Computed values

BLYP predicts that Sr<sub>2</sub>BiSbO<sub>6</sub> (space group R-3, no. 148) (remark: doubtful: it includes the strain energy of another functional's geometry) has a SrBiO<sub>3</sub>–SrSbO<sub>3</sub> mixing energy (R-3 endmembers as reference) of -110.2 meV per atom.